Computed values

optB88-vdW predicts that Pb2CaSbBr2Cl (P4/mmm) has a volume of the unit cell of 237.8 Å³, a number of atoms in the cell of 7 and a volume per atom of 33.98 Å³.
PBE gives orthorhombic Ce$_{3}$Ga$_{11}$ (Immm) a volume of the unit cell (Z = 2) of 563.6 Å³.
r2SCAN gives monoclinic Cd$_{3}$ZnTe$_{4}$ (Cm) a volume of the unit cell of 536.5 Å³ and a number of formula units Z of 2.
PBEsol predicts that monoclinic BaSr$_{3}$N$_{2}$FBr (P2/m) has a volume of the unit cell (16 atoms) of 355.2 Å³.